Calculated properties

With SevenNet-l3i5 (machine-learned potential), we obtain for aluminium selenide (Imm2, #44) a volume of the conventional unit cell (Z = 2) of 259.7 Å³.
Calculations on BaRh2P2 (I4/mmm) with DFT-PBE yield a unit cell volume (Z = 2) of 200.2 Å³.
Calculations on LaSc2F3At6 (Cm) with BEEF-vdW yield a unit cell volume (24 atoms) of 765.9 Å³.
With revTPSS, we obtain for Mg2Hg (P4/nmm, #129) a unit cell volume of 131.2 Å³ and a number of formula units Z of 2.
Calculations on InB2AlSb4 (R3m) with DFT-PBEsol yield a unit cell volume (hexagonal axes) of 583.1 Å³, a number of atoms in the cell of 24 and a volume per atom of 24.29 Å³.
Calculations on magnesium metavanadate (C2/m, #12) with DFT-PBE yield a cell volume V of 272.0 Å³ and a number of atoms in the cell of 18.
With PBE+U, we obtain for SrCr2SiO6 (Cc) a unit cell volume (Z = 4) of 502.4 Å³.
With DFT-r2SCAN, we obtain for RbCoSe2 (I-4m2, #119) a conventional cell volume (Z = 2) of 201.9 Å³.
With r²SCAN+rVV10, we obtain for Ba2Pd2Sb (C2/c, #15) a unit cell volume of 542.0 Å³, a number of atoms in the cell of 20 and a volume per atom of 27.10 Å³.
With DFT-r2SCAN, we obtain for CuCrO(PO4) (C2/c, #15) a unit cell volume of 335.7 Å³ and a number of formula units Z of 4.
Calculations on Fe7Sn7F34 (C2/m, #12) with PBEsol0 (remark: not the ground state) yield a volume of the unit cell (Z = 2) of 1339 Å³.
With MS2, we obtain for beryllium sulphate (I-4, #82) a unit cell volume of 139.3 Å³ and a number of atoms in the cell of 12.